Computed values

[r²SCAN+D4] tetradymite-type Bi2Te2Se (space group R-3m, no. 166): total magnetic moment per atom = 0.00 μB per atom
[r²SCAN+U] Ti2CaO4 (space group Pmmn, no. 59): compression modulus = 125 GPa
[r²SCAN+U] WFeO3F2 (space group Cmcm, no. 63): V_zz(Fe) = 10.1 ×10²¹ V/m², η_Q(Fe) = 0.67, V_zz(W) = -15.8 ×10²¹ V/m², η_Q(W) = 0.96, V_zz(F) = -6.34 ×10²¹ V/m², η_Q(F) = 0.91
[r²SCAN+D3(BJ)] AlGa5P3Sb3 (space group P3m1, no. 156), fixed Ga5AlP3As3 cell: N(E) within ~0.4 eV of E_F = 0.057 states/eV per atom